Ag₃Rb₂CsAs₂ (space group R3̄m, #166); r²SCAN; shear modulus (Hill average): 11.09 GPa; Young's modulus (Hill average): 28.75 GPa; elastic constant C11: 37.32 GPa; elastic constant C12: 12.62 GPa; elastic constant C13: 17.64 GPa; elastic constant C33: 42.20 GPa
Zn₁₁Mn₃ (space group Immm, #71); MACE-MPA-0 (machine-learned potential); shear modulus (Hill average): 37.01 GPa; Young's modulus (Hill average): 95.58 GPa; Poisson's ratio (Hill average): 0.291; longitudinal speed of sound in a polycrystal: 4.231 km/s; transverse speed of sound in a polycrystal: 2.296 km/s; elastic Debye temperature: 309.7 K
Hf₂ScLiO₆ (space group R3, #146), using the LiScPb₂O₆ cell parameters; SevenNet-0+D3(BJ) (machine-learned potential); shear modulus (Hill average): 68.87 GPa; Young's modulus (Hill average): 166.8 GPa; elastic constant C11: 206.4 GPa; elastic constant C12: 64.08 GPa; elastic constant C13: 46.28 GPa; elastic constant C33: 153.0 GPa
Nb₃W₄ (space group R3m, #160); MACE-MPA-0 (machine-learned potential); shear modulus (Hill average): 97.11 GPa; Young's modulus (Hill average): 262.3 GPa; elastic constant C11: 418.6 GPa; elastic constant C12: 218.4 GPa; elastic constant C13: 244.8 GPa; elastic constant C33: 378.8 GPa
AgInSn (space group P42/mmc); PET-MAD-S 1.6 (machine-learned potential); shear modulus (Hill average): 9.87 GPa; Young's modulus (Hill average): 28.03 GPa; elastic constant C11: 69.04 GPa; elastic constant C12: 55.16 GPa; elastic constant C13: 50.85 GPa; elastic constant C33: 74.02 GPa
MoW₂Ta₃ (space group P3m1, #156); EAM (force field); shear modulus (Hill average): 99.94 GPa; Young's modulus (Hill average): 263.0 GPa; elastic constant C11: 380.8 GPa; elastic constant C12: 174.2 GPa; elastic constant C13: 162.4 GPa; elastic constant C33: 382.6 GPa
AuSbO₂ (space group R3̄m, #166); GGA-PBEsol; shear modulus (Hill average): 14.87 GPa; Young's modulus (Hill average): 42.67 GPa; elastic constant C11: 128.6 GPa; elastic constant C12: 75.81 GPa; elastic constant C13: 106.4 GPa; elastic constant C33: 209.0 GPa
Cu₂TiScSi₂ (space group P2₁/m, #11); PET-OMAD-S (machine-learned potential); shear modulus (Hill average): 67.39 GPa; Young's modulus (Hill average): 171.7 GPa; Poisson's ratio (Hill average): 0.274; longitudinal speed of sound in a polycrystal: 6.361 km/s; transverse speed of sound in a polycrystal: 3.550 km/s; elastic Debye temperature: 484.9 K